First-principles data

Gd3YAu4 in Pmm2, No. 25 by r²SCAN => DOS at the Fermi level 0.66 per eV per atom
K2BaUI8 in P2/m, No. 10 by r2SCAN+U => main component V_zz of the EFG tensor at K 1.22 ×10²¹ V/m², asymmetry parameter η of the K EFG tensor 0.19, absolute value of the nuclear quadrupole coupling constant of potassium 1.78 MHz, highest ν_NQR(K) 0.895 MHz, main component V_zz of the EFG tensor at Ba -12.5 ×10²¹ V/m², asymmetry parameter η of the Ba EFG tensor 0.59